Computed values

rhombohedral Zr2LiTe3 in R3m by DFT-r2SCAN (remark: the magnetic order is undecided) → net magnetic moment per formula unit 0.20 μB